DFT results

derived from AMSET without the carriers' screening of phonons (r2SCAN's bands fitted to HSE06's, with spin-orbit coupling), and from the phonons' Boltzmann equation (r2SCAN+rVV10) run on ordered Mg0.5Hg0.5Se0.5S0.5 in P3m1, no. 156 finished: peak figure of merit with holes at 900 K for the lattice scaled from 300 K = 0.928